Q: What does r2SCAN give for Y12Fe6Bi (space group Im-3)?
A: The hull distance is 98 meV/atom, the cohesive energy is 4.24 eV atom⁻¹, the density of states at the Fermi level is 0.95 per eV per atom, the Sommerfeld constant without mass enhancement is 42.4 mJ/(mol K²), the density ρ is 5.56 g cm⁻³ and the ΔEf with SOC is -0.040 eV atom⁻¹.